YCsSe$_4$ [P4/nbm, tetragonal]
functional: a fit to the RPA's screening (on r2SCAN's bands)
inverse range of the screening: 1.20 Å⁻¹